{"compound": "C22H28Cl6O2Sn2", "space_group": "#2", "method": "r²SCAN+rVV10 shifted to the HSE06 gap", "refractive index at long wavelengths": 1.78, "electronic permittivity": 3.18, "refractive index at 589 nm": 1.83, "birefringence at long wavelengths": 0.199, "birefringence at 589 nm": 0.246, "Abbe number": 20}
{"compound": "TaRuPtNi", "space_group": "Pmmm", "method": "HISS", "density of states within about 0.2 eV of the Fermi level [states/eV per atom]": 0.561, "mean Fermi velocity [10⁵ m/s]": 3.748}
{"compound": "Zr3FeN", "space_group": "#63", "system": "cobalt incorporated on the iron sublattice, substituted fraction x = 1/6", "method": "hybrid DFT (HSE06)", "density of states within about 0.4 eV of the Fermi level [states/eV per atom]": 0.416, "spin polarisation near the Fermi level [%]": -8.67, "net spin moment of the cell [μB]": 9.107}
{"compound": "Ba6In5", "space_group": "#71", "method": "DFT (r2SCAN)", "states at the Fermi level [per eV per atom]": 0.41}
{"compound": "gurimite (barium orthovanadate)", "system": "vanadium vacancy", "method": "r²SCAN with HSE06 band edges", "unpaired electrons (charge +2)": 1, "unpaired electrons (charge +1)": 0.00, "unpaired electrons (charge -1)": 0.00, "unpaired electrons (charge -3)": 0.00, "unpaired electrons (charge -5)": 0.00}
{"compound": "Ca2Pt3CuSi4", "space_group": "#115", "method": "PBEsol with spin–orbit coupling", "resistivity rise at 300 K [% per K]": 0.36, "resistivity at 77 K [μΩ cm]": 5.5, "resistivity of 8nm wire along best of three axes at 300 K [μΩ cm]": 33, "current weighted mean free path at 300 K [nm]": 5.0, "Drude lifetime at 300 K [fs]": 7.7, "electronic thermal conductivity by Wiedemann Franz at 300 K [W/(m K)]": 24}
{"compound": "Sr2Au2Zn", "space_group": "C2/m", "method": "DFT (r2SCAN)", "plasma frequency [eV]": 3.18, "rms Fermi velocity [×10⁵ m/s]": 4.76, "resistivity times mean free path [×10⁻¹⁶ Ω m²]": 24.7, "lowest plasma frequency [eV]": 2.67, "highest plasma frequency [eV]": 3.72, "resistivity times mean free path along best axis [×10⁻¹⁶ Ω m²]": 18.5}
{"compound": "Co2BC3", "space_group": "#69", "method": "DFT (PBEsol)", "remark": "without LO-TO splitting", "highest zone-center phonon [cm⁻¹]": 1417}
{"compound": "BaMgAu2Ga2", "space_group": "P-3m1", "method": "DFT (r2SCAN)", "interband ε2 (0.5 eV)": 17, "interband ε2 (0.75 eV)": 12, "interband ε2 (1 eV)": 18, "interband ε2 (1.25 eV)": 23, "interband ε2 (1.5 eV)": 19, "interband ε2 (2 eV)": 15}
{"compound": "Ba4Nb14O23", "space_group": "#65", "method": "DFT (PBEsol)", "phonon energy below which half of the resistivity at 77 K lies [meV]": 19}
{"compound": "BaCoNiP2", "system": "(100) slab, approx. thickness 8 Å, Ca instead of the outermost Ba", "method": "hybrid DFT (HSE06)", "computed band gap [eV]": 0.00}
{"compound": "Sr2Pt4In3", "space_group": "#64", "method": "anisotropic Eliashberg theory in r²SCAN", "superconducting temperature by anisotropic Eliashberg theory in r2SCAN [K]": 0.3}
{"compound": "Cs2TiF6 (cesium hexafluorotitanate(IV))", "space_group": "#225", "method": "DFT (r2SCAN)", "formation energy [eV per atom]": -3.54}
{"compound": "I-Cu2WS4", "space_group": "I-42m", "system": "Cl on S's site", "method": "DD-RSH-CAM", "transition level above valence band (+1/0) [eV]": 1.50, "transition level below conduction band (+1/0) [eV]": 1.30}
{"compound": "Ta5Al", "space_group": "#65", "method": "DFT (LDA)", "computed band gap [eV]": 0.00}
{"compound": "Pnma Nd2S3(100) on Fd-3m Ge(100)", "method": "r²SCAN+rVV10", "shortest distance across [Å]": 2.41, "interface dipole [eV]": 0.156}
{"compound": "NaMgSb", "space_group": "P4/nmm", "method": "r²SCAN and r²SCAN+rVV10", "highest polar longitudinal frequency [cm-1]": 288}
{"compound": "KIn4I5", "space_group": "#87", "method": "r²SCAN+rVV10", "electron mass (in the ab plane) [m_e]": 0.44, "electron mass (along c) [m_e]": 0.28}
{"compound": "brownmillerite Ca2Cr2O5", "method": "r²SCAN+U and HSE06", "static dielectric constant": 13.7}
{"compound": "Hf5Sn2B8", "space_group": "P-3m1", "method": "DFT (r2SCAN)", "formation energy [eV per atom]": -0.86}
{"compound": "Zr5N6", "space_group": "C2/m", "method": "DFT (r2SCAN)", "width of hyperbolic range [eV]": 0.00, "mean interband ε2 from 800 to 2500 nm": 7.3}
{"compound": "VPt3S8", "space_group": "#164", "method": "SOGGA", "density of states within about 0.4 eV of the Fermi level [states/eV per atom]": 0.280, "spin polarisation near the Fermi level [%]": 61.57, "largest spin moment on one atom [μB]": 1.206}
{"compound": "Zn2CdTe3(100) surface", "space_group": "#36", "system": "19.7 Å thin film", "method": "optB86b-vdW", "computed smallest direct gap [eV]": 1.299}
{"compound": "Bi2CuSbO6", "space_group": "#14", "method": "hybrid DFT (HSE06)", "electronic permittivity": 5.47, "refractive index": 2.34, "birefringence": 0.098, "reflectance below the gap": 0.161, "electronic polarisability [Å³ per formula unit]": 19.5}